crystal	space group	theory	result
Cr2V2C3	C2/m, No. 12	DFT-r2SCAN	electron occupation of the 3d subshell per vanadium atom 3.8; vanadium 3d band centre (filled states only, Fermi level at zero) -3.41 eV; electron occupation of the 3d subshell per chromium atom 5.0; chromium 3d band centre (filled states only, Fermi level at zero) -2.83 eV; electron occupation of the 2p subshell per carbon atom 3.3; carbon 2p band centre (filled states only, Fermi level at zero) -4.81 eV
BiLa2Sb	R-3m, No. 166	r2SCAN+rVV10	electron occupation of the 5d subshell per lanthanum atom 1.9; electron occupation of the 4f subshell per lanthanum atom 0.2; lanthanum 4f band centre (filled states only, Fermi level at zero) -1.15 eV; electron occupation of the 6s subshell per bismuth atom 1.6; bismuth 6s band centre (filled states only, Fermi level at zero) -10.14 eV; electron occupation of the 6p subshell per bismuth atom 3.7
ZnPt2Pd3	Cmmm, No. 65	DFT-r2SCAN	electron occupation of the 4d subshell per palladium atom 9.3; palladium 4d band centre (filled states only, Fermi level at zero) -2.79 eV; electron occupation of the 5d subshell per platinum atom 9.1; platinum 5d band centre (filled states only, Fermi level at zero) -2.94 eV; electron occupation of the 3d subshell per zinc atom 10; zinc 3d band centre (filled states only, Fermi level at zero) -7.02 eV
Al8Cu3La3	Immm, No. 71	DFT-r2SCAN	electron occupation of the 3p subshell per aluminum atom 2.2; aluminum 3p band centre (filled states only, Fermi level at zero) -2.89 eV
CoCu2Sr2O2S2	I4/mmm, No. 139	DFT-r2SCAN	electron occupation of the 3d subshell per copper atom 9.8; occupied Cu 3d band center relative to the valence band maximum -2.06 eV; electron occupation of the 3d subshell per cobalt atom 7.2; occupied Co 3d band center relative to the valence band maximum -2.52 eV; electron occupation of the 2p subshell per oxygen atom 5.3; occupied O 2p band center relative to the valence band maximum -3.77 eV
C12H16N6Zn	Fddd, No. 70	r2SCAN+rVV10	electron occupation of the 1s subshell per hydrogen atom 0.6; occupied H 1s band center relative to the valence band maximum -5.78 eV
NaTiO(PO4)	P21/c	DFT-r2SCAN	electron occupation of the 3d subshell per titanium atom 1.9; occupied Ti 3d band center relative to the valence band maximum -2.82 eV; electron occupation of the 3p subshell per phosphorus atom 1.0; occupied P 3p band center relative to the valence band maximum -5.04 eV; electron occupation of the 2p subshell per oxygen atom 5.0; occupied O 2p band center relative to the valence band maximum -2.38 eV
VGd4O4Se4	C2/m, No. 12	DFT-r2SCAN	electron occupation of the 5d subshell per gadolinium atom 1.4; occupied Gd 5d band center relative to the valence band maximum -3.39 eV; electron occupation of the 4f subshell per gadolinium atom 7.1; occupied Gd 4f band center relative to the valence band maximum -4.12 eV; electron occupation of the 3d subshell per vanadium atom 3.3; occupied V 3d band center relative to the valence band maximum -2.76 eV